With r2SCAN+rVV10, we obtain for C20H18B2N2O12 (P-1) a volume of 9.1 Å³/atom. Calculations on Rb6CaBr8 (R-3) with r2SCAN+rVV10 yield a volume of 37.3 Å³/atom. With PET-OMat-S (machine-learned potential), we obtain for Sn3SSeTe (Imm2) a volume of 28.8 Å³/atom. Calculations on Cd2BeTe3 (Cc) with r2SCAN+rVV10 yield a volume of 29.9 Å³/atom. With rVV10, we obtain for Eu3Bi2S4F4 (I4/mmm) a volume of 20.9 Å³/atom. Calculations on Y6AsTe3S2 (C2/m) with r2SCAN+rVV10 yield a volume of 25.4 Å³/atom. With DFT-PBEsol, we obtain for LaCo2Al2B (P4/mmm) a volume of 14.8 Å³/atom. With DFT-r2SCAN, we obtain for TiPd9Zn2 (P4/mmm) a volume of 14.6 Å³/atom.